First-principles data

r2SCAN with HSE06 band edges gives interstitial H in AgGaGeS4 (space group I-4) (in the growth that favours it most) a formation energy with Fermi level in mid gap of 1.38 eV.